Task: estimate the DFT-r2SCAN result for La3Ag2Zn2Si4 (Immm).
Answer: ħω_p (r²SCAN) 3.11 eV, line resistivity at 8 nm linewidth and 300 K (square cross-section, r2SCAN) 63.2 μΩ cm, electrical resistivity due to phonon scattering at 77 K, calculated with Ziman's formula and the r2SCAN functional 9.43 μΩ cm, electron mean free time in the Drude model at 300 K 8.94 fs, phonon-limited (1/ρ)(dρ/dT) at T = 300 K from r2SCAN 0.362 % per K and ratio of the largest to the smallest principal resistivity calculated with r2SCAN 1.43

Q: What does DFT-r2SCAN give for monoclinic Ni3PdSi4 (No. 11)?
A: The ħω_p (r²SCAN) is 5.05 eV, the line resistivity at 8 nm linewidth and 300 K (square cross-section, r2SCAN) is 19.3 μΩ cm, the ρph(77 K) from Ziman's resistivity formula is 1.86 μΩ cm, the Drude relaxation time at 300 K (r2SCAN) is 13.6 fs, the phonon-limited (1/ρ)(dρ/dT) at T = 300 K from r2SCAN is 0.380 % per K and the ratio of the largest to the smallest principal resistivity calculated with r2SCAN is 1.33.